[DFT-r2SCAN] hexagonal NiS: mean electron mass = 0.77 m_e
[DFT-r2SCAN] CdAl2GeO6 (space group C2/c, monoclinic): mean electron mass = 0.39 m_e